CsInGe2Br6 in R3 | r²SCAN+rVV10 | unit cell volume (hexagonal axes): 1028 Å³ | number of atoms in the cell: 30
KCoF4 in P21/m | r²SCAN+U | volume of the unit cell: 188.6 Å³ | number of formula units Z: 2